DFT results

Pb3Zr2TiO9 [P3m1] by r2SCAN's bands fitted to HSE06's (with spin-orbit coupling) → band gap of the bands used, in HSE06 with spin-orbit coupling 3.76 eV
Be4ZnSe5 [#119] by r²SCAN → density 4.52 g/cm³, energy above competing phases 17 meV/atom, cohesive energy 3.83 eV/atom